First-principles data

Ca3Pd4Sn2 (C2/m) by DFT (r2SCAN) -> energy above the ground-state hull 48 meV/atom, energy of cohesion 4.01 eV/atom, density of states at the Fermi level 0.39 per eV per atom, unrenormalised electronic heat capacity coefficient 8.37 mJ/(mol K²), ρ 6.38 g/cm^3, ΔEf with SOC -0.766 eV/atom
ordered Hf0.5Ti1.5Pd (P4mm, no. 99) by DFT (r2SCAN) -> energy above the ground-state hull 13 meV/atom, energy of cohesion 5.22 eV/atom, density of states at the Fermi level 0.61 per eV per atom, unrenormalised electronic heat capacity coefficient 4.35 mJ/(mol K²), ρ 8.83 g/cm^3, ΔEf with SOC -0.456 eV/atom
ScCo4Sn6 (I-42m, no. 121) by DFT (r2SCAN) -> energy above the ground-state hull 56 meV/atom, energy of cohesion 3.94 eV/atom, density of states at the Fermi level 0.42 per eV per atom, unrenormalised electronic heat capacity coefficient 10.8 mJ/(mol K²), ρ 8.16 g/cm^3, ΔEf with SOC -0.075 eV/atom
Ca3ZnGa2 (P4/mmm, no. 123) by DFT (r2SCAN) -> energy above the ground-state hull 54 meV/atom, energy of cohesion 2.63 eV/atom, density of states at the Fermi level 0.50 per eV per atom, unrenormalised electronic heat capacity coefficient 7.08 mJ/(mol K²), ρ 3.70 g/cm^3
Ca2Mo2Si2C (C2/m) by DFT (r2SCAN) -> energy above the ground-state hull 79 meV/atom, energy of cohesion 4.97 eV/atom, density of states at the Fermi level 0.43 per eV per atom, unrenormalised electronic heat capacity coefficient 7.14 mJ/(mol K²), ρ 4.43 g/cm^3
LaRhIrSnP (P4/nmm) by DFT (r2SCAN) -> energy above the ground-state hull 59 meV/atom, energy of cohesion 5.58 eV/atom, density of states at the Fermi level 0.36 per eV per atom, unrenormalised electronic heat capacity coefficient 4.20 mJ/(mol K²), ρ 9.89 g/cm^3, ΔEf with SOC -0.945 eV/atom
Co3Ga (P63/mmc, no. 194) by DFT (r2SCAN) -> energy above the ground-state hull 82 meV/atom, energy of cohesion 4.27 eV/atom, density of states at the Fermi level 1.18 per eV per atom, unrenormalised electronic heat capacity coefficient 11.12 mJ/(mol K²), ρ 8.99 g/cm^3
RbPtP (P-6m2, no. 187) by r2SCAN+rVV10 -> energy above the ground-state hull 130 meV/atom, energy of cohesion 4.06 eV/atom, density of states at the Fermi level 0.78 per eV per atom, unrenormalised electronic heat capacity coefficient 5.52 mJ/(mol K²), ρ 6.88 g/cm^3, ΔEf with SOC -0.551 eV/atom
SrMg2GeSi (I4mm, no. 107) by DFT (r2SCAN) -> energy above the ground-state hull 10 meV/atom, energy of cohesion 3.20 eV/atom, density of states at the Fermi level 0.22 per eV per atom, unrenormalised electronic heat capacity coefficient 2.60 mJ/(mol K²), ρ 3.43 g/cm^3
LiY4ZnAl2 (R-3m, no. 166) by DFT (r2SCAN) -> energy above the ground-state hull 0.0 meV/atom, energy of cohesion 3.70 eV/atom, density of states at the Fermi level 0.74 per eV per atom, unrenormalised electronic heat capacity coefficient 13.92 mJ/(mol K²), ρ 4.20 g/cm^3
ordered Zr0.5Ti0.5Au3 (C2/m, no. 12) by DFT (r2SCAN) -> energy above the ground-state hull 79 meV/atom, energy of cohesion 4.26 eV/atom, density of states at the Fermi level 0.46 per eV per atom, unrenormalised electronic heat capacity coefficient 4.36 mJ/(mol K²), ρ 15.49 g/cm^3, ΔEf with SOC -0.422 eV/atom
BaCuSn2S4 (Cmcm, no. 63) by DFT (r2SCAN) -> energy above the ground-state hull 76 meV/atom, energy of cohesion 3.94 eV/atom, density of states at the Fermi level 0.28 per eV per atom, unrenormalised electronic heat capacity coefficient 5.20 mJ/(mol K²), ρ 4.99 g/cm^3, ΔEf with SOC -0.903 eV/atom
ScRu2Sn (Fm-3m, no. 225) by DFT (r2SCAN) -> energy above the ground-state hull 0.0 meV/atom, energy of cohesion 5.51 eV/atom, density of states at the Fermi level 0.90 per eV per atom, unrenormalised electronic heat capacity coefficient 8.48 mJ/(mol K²), ρ 9.35 g/cm^3, ΔEf with SOC -0.532 eV/atom
ZrTi2Te4 (C2/m) by r2SCAN+rVV10 -> energy above the ground-state hull 21 meV/atom, energy of cohesion 4.61 eV/atom, density of states at the Fermi level 0.45 per eV per atom, unrenormalised electronic heat capacity coefficient 7.42 mJ/(mol K²), ρ 6.43 g/cm^3, ΔEf with SOC -0.916 eV/atom
Au2ZnGa2 (P63/mmc, no. 194) by DFT (r2SCAN) -> energy above the ground-state hull 37 meV/atom, energy of cohesion 2.99 eV/atom, density of states at the Fermi level 0.32 per eV per atom, unrenormalised electronic heat capacity coefficient 3.80 mJ/(mol K²), ρ 10.71 g/cm^3, ΔEf with SOC -0.215 eV/atom
Y5ScMg6 (Cmmm, no. 65) by DFT (r2SCAN) -> energy above the ground-state hull 7 meV/atom, energy of cohesion 3.00 eV/atom, density of states at the Fermi level 1.05 per eV per atom, unrenormalised electronic heat capacity coefficient 29.6 mJ/(mol K²), ρ 3.25 g/cm^3
ScNi3Al9 (R32, no. 155) by DFT (r2SCAN) -> energy above the ground-state hull 0.0 meV/atom, energy of cohesion 4.41 eV/atom, density of states at the Fermi level 0.17 per eV per atom, unrenormalised electronic heat capacity coefficient 5.2 mJ/(mol K²), ρ 3.84 g/cm^3
ThNi2Si2 (I4/mmm, no. 139) by DFT (r2SCAN) -> energy above the ground-state hull 14 meV/atom, energy of cohesion 5.77 eV/atom, density of states at the Fermi level 0.50 per eV per atom, unrenormalised electronic heat capacity coefficient 5.90 mJ/(mol K²), ρ 8.54 g/cm^3, ΔEf with SOC -0.859 eV/atom [lab value: density 8.49 g/cm³ (ThCr2Si2 type, X-ray density, X-ray diffraction)]
Sr2Ag4ZnIn3 (P-4m2, no. 115) by DFT (r2SCAN) -> energy above the ground-state hull 68 meV/atom, energy of cohesion 2.66 eV/atom, density of states at the Fermi level 0.56 per eV per atom, unrenormalised electronic heat capacity coefficient 13.1 mJ/(mol K²), ρ 6.85 g/cm^3
Sc5Al2As (I4/mcm) by DFT (r2SCAN) -> energy above the ground-state hull 86 meV/atom, energy of cohesion 4.37 eV/atom, density of states at the Fermi level 0.61 per eV per atom, unrenormalised electronic heat capacity coefficient 11.60 mJ/(mol K²), ρ 3.57 g/cm^3
Pd31Si12 (P321, no. 150) by DFT (r2SCAN) -> energy above the ground-state hull 51 meV/atom, energy of cohesion 4.84 eV/atom, density of states at the Fermi level 0.40 per eV per atom, unrenormalised electronic heat capacity coefficient 40.9 mJ/(mol K²), ρ 9.87 g/cm^3
Sc4AsPS2 (P2/m, no. 10) by DFT (r2SCAN) -> energy above the ground-state hull 9 meV/atom, energy of cohesion 5.45 eV/atom, density of states at the Fermi level 0.38 per eV per atom, unrenormalised electronic heat capacity coefficient 7.20 mJ/(mol K²), ρ 3.88 g/cm^3
Y2ZrAl (Imm2) by DFT (r2SCAN) -> energy above the ground-state hull 124 meV/atom, energy of cohesion 4.54 eV/atom, density of states at the Fermi level 0.70 per eV per atom, unrenormalised electronic heat capacity coefficient 6.60 mJ/(mol K²), ρ 4.76 g/cm^3
Cr2Pd8Ge (Immm, no. 71) by DFT (r2SCAN) -> energy above the ground-state hull 67 meV/atom, energy of cohesion 4.16 eV/atom, density of states at the Fermi level 0.74 per eV per atom, unrenormalised electronic heat capacity coefficient 19.0 mJ/(mol K²), ρ 10.16 g/cm^3